Computed values

crystal	symmetry	method	remark	result
Pt4CuIn4	P-6m2	r²SCAN	-	magnetic moment 0.00 μB per formula unit
TaMoN2	Pmmn	r²SCAN	-	total spin moment 0.00 μB per formula unit
B20 FeGe	-	MS2	in its own antiferromagnetic order	net magnetic moment 0.00 μB per formula unit
KSnP	P6_3mc	HSEsol	-	total spin moment 0.00 μB/formula unit
Fe7Ni5	C2/m	r²SCAN	-	net magnetisation per formula unit 23.10 μB
AgO	Pm-3m	GGA-PBE	-	total magnetic moment 0.00 μB per formula unit
Ga2TiF6	R3m	GGA-PBEsol	-	net magnetic moment 0.00 μB/formula unit
NaNiCl3	R-3	HSE06	another spin order may be lower	total spin moment 2.0 μB/formula unit
PbCN2	Pnma	r²SCAN+rVV10	-	total magnetic moment 0.00 μB per formula unit
Zn3AlCrN4	P1	r²SCAN	the magnetic order is undecided	magnetic moment 1.12 μB per formula unit
Na3LaS3	I4_132	r²SCAN	-	net moment per formula unit 0.00 μB
Ba3SrCo2O6	Cc	r²SCAN	-	total spin moment per formula unit 0.00 μB
ZrAu3	Pmmn	r²SCAN	-	total spin moment 0.00 μB/formula unit
ZrRuCoGa	P-42m	WC	-	total spin moment 0.07 μB/formula unit
Mg3TeS2	P42/mnm	r²SCAN	-	net moment 0.00 μB/formula unit
CoFe	Imma	GGA-PBE	-	net magnetisation per formula unit 4.18 μB
CrAg2	I4/mmm	BLYP	-	net moment 0.00 μB/formula unit
Li2BaSnS4	I-42m	r²SCAN+rVV10	-	total spin moment 0.00 μB per formula unit
TaSeF3	Imm2	r²SCAN+rVV10	-	total spin moment 0.00 μB per formula unit
Ba4MoCr3O12	I4/mmm	PBE+U	another spin order may be lower	net magnetic moment 2.0 μB per formula unit
ReNiSn	P-43m	LDA (VWN)	-	magnetic moment 0.00 μB per formula unit
Zr2RuZn3	R-3m	r²SCAN	-	total spin moment 1.17 μB per formula unit
Y3MgC	Pm-3m	r²SCAN	-	magnetic moment per formula unit 1.09 μB
PdCrTe4	P2/m	r²SCAN	-	magnetic moment 0.00 μB/formula unit
MnFeCoNi	Pmmm	GGA-PBE	another spin order may be lower	magnetic moment 8.61 μB per formula unit
SrO2	I4/mmm	GGA-PBE	-	magnetic moment 0.00 μB per formula unit
Hf12Be4PbSi8Te4	C2/m	r²SCAN+rVV10	-	total magnetic moment per formula unit 0.00 μB
Tl5MnO4	Pmn2_1	r²SCAN	another spin order may be lower	magnetic moment 4.0 μB/formula unit
TlF	Fm-3m	optB86b-vdW	-	total magnetic moment 0.00 μB/formula unit
NaSmS2	R-3m	HSEsol	4f moments left out	total spin moment per formula unit 0.00 μB
WO3	P4/nmm	HSE06	-	total spin moment 0.00 μB/formula unit
PtRhTe3	R-3m	r²SCAN+rVV10	-	net magnetic moment 0.00 μB per formula unit